Compound  Space group  Theory  Electrons per atom (filled shells, Mn 3d)  Band centre from the Fermi level (filled shells, Mn 3d) [eV]  Electrons per atom (filled shells, Ge 4s)  Band centre from the Fermi level (filled shells, Ge 4s) [eV]  Electrons per atom (filled shells, Ge 4p)  Electrons per atom (filled shells, Se 4p)
Mn₄GeSe₈  #216  DFT (r2SCAN)  5.3  -3.67  1.5  -9.20  2.1  4.6